Calculated properties

## triclinic C6H9F6NdO9 (P-1)
r2SCAN+rVV10 results
nearest neighbours (H–O): 0.96 Å
nearest neighbours (H–C): 1.09 Å
nearest neighbours (C–O): 1.25 Å
nearest neighbours (C–F): 1.36 Å
nearest neighbours (Nd–O): 2.37 Å

## monoclinic Cu2Ga2SeSTe2 (C2)
MACE-MPA-0+D3(BJ) (machine-learned potential) results
remark: without LO-TO splitting
top optical phonon: 295 cm-1